We ran r²SCAN on GaInAu3Sb (P2_1/m) and found that its closest Au–Ga contact distance is 2.62 Å, its closest Au–Sb contact distance is 2.79 Å and its closest Au–In contact distance is 2.81 Å.
When YSr2TlBr8 (P2/m) is calculated with r²SCAN+rVV10, the closest Y–Br contact distance is 2.78 Å, the closest Sr–Br contact distance is 2.98 Å and the closest Tl–Br contact distance is 3.14 Å.
We ran r²SCAN+U on MnVP2O8 (P2_1/m) and found that its closest P–O contact distance is 1.49 Å, its closest V–O contact distance is 1.80 Å and its closest Mn–O contact distance is 2.03 Å.
We ran r²SCAN on BaY2In2 (P4/mbm) and found that its closest Y–In contact distance is 3.22 Å and its Ba–Ba nearest-neighbor distance is 3.47 Å.
We ran r²SCAN on PtLi2K3F9 (P-3m1) and found that its closest Li–F contact distance is 1.83 Å, its closest Pt–F contact distance is 1.94 Å and its closest K–F contact distance is 2.70 Å.
We ran r²SCAN on InNi2S3 (Pc) and found that its closest Ni–S contact distance is 2.22 Å and its closest In–S contact distance is 2.46 Å.
When PtPdZr2 (Amm2) is calculated with r²SCAN, the closest Zr–Pd contact distance is 2.79 Å and the closest Zr–Pt contact distance is 2.79 Å.
When C11H9F2N3O (P-1) is calculated with r²SCAN+rVV10, the closest C–H contact distance is 1.08 Å, the closest C–O contact distance is 1.22 Å, the closest C–N contact distance is 1.32 Å, the closest C–F contact distance is 1.35 Å and the C–C nearest-neighbor distance is 1.38 Å.
We ran r²SCAN on Ruddlesden-Popper Ru3Sr4O10 (I4/mmm) and found that its closest Ru–O contact distance is 1.96 Å and its closest Sr–O contact distance is 2.44 Å.
We ran r²SCAN on Ga3Ag2 (P-3m1) and found that its closest Ag–Ga contact distance is 2.65 Å.
We ran r²SCAN on MgCoGa4 (Pmma) and found that its closest Co–Ga contact distance is 2.31 Å and its closest Mg–Co contact distance is 2.59 Å.
We ran r²SCAN+U on CrK2CsF6 (P2_1/c) and found that its closest Cr–F contact distance is 1.91 Å, its closest K–F contact distance is 2.61 Å and its closest Cs–F contact distance is 2.79 Å.
We ran r²SCAN on Cu2Pt8Ni (C2/m) and found that its closest Pt–Cu contact distance is 2.65 Å, its Pt–Pt nearest-neighbor distance is 2.67 Å and its closest Ni–Pt contact distance is 2.68 Å.
We ran r²SCAN on Heusler CuNi2Sb and found that its closest Ni–Cu contact distance is 2.57 Å and its closest Ni–Sb contact distance is 2.57 Å.
When UNaK2Se4 (P2/m) is calculated with r²SCAN+rVV10, the closest U–Se contact distance is 2.67 Å, the closest Na–Se contact distance is 2.95 Å and the closest K–Se contact distance is 3.18 Å.
When CrAgF4 (Cmmm) is calculated with r²SCAN+U, the closest Cr–F contact distance is 1.87 Å and the closest Ag–F contact distance is 2.38 Å.